DFT results

1. In5NiLa3 (No. 189): r²SCAN unit cell volume 238.8 Å³, number of formula units Z 1
2. Al2InAs3 (No. 119): PET-OMat-S (machine-learned potential) unit cell volume 304.7 Å³, number of atoms in the cell 12
3. Sc5RbTe8 (No. 12): r²SCAN cell volume 899.6 Å³, number of atoms in the cell 28, volume per atom 32.13 Å³
4. MoZrN2 (No. 149): PET-OMat-S (machine-learned potential) unit-cell volume (Z = 3) 134.6 Å³
5. RhNaTe2 (No. 166): r²SCAN unit-cell volume (hexagonal axes, Z = 3) 304.7 Å³
6. HgK2As (No. 194): LDA unit cell volume (Z = 2) 229.6 Å³
7. AgCo (No. 156): GGA-PBEsol unit cell volume (Z = 2) 54.64 Å³
8. cubic nickel disulphide: LDA conventional cell volume 163.6 Å³, number of formula units Z 4, volume per atom 13.63 Å³